First-principles data

Q: What does r2SCAN meta-GGA give for La3Co2Os6B6 (Fmmm, #69)?
A: The density is 12.47 g/cm³, the energy above competing phases is 122 meV/atom, the cohesive energy is 6.64 eV/atom and the states at Fermi level is 0.57 per eV per atom.

Task: estimate the HSE06 hybrid DFT result for BaMgSn2S6 (P1, #1).
Answer: calculated least direct gap 3.04 eV